* CoGa2O6 in Pnnm, treated as non-magnetic: optB88-vdW (remark: doubtful: it includes the strain energy of another functional's geometry) energy relative to the ferromagnetically initialized state 240.4 meV per Co atom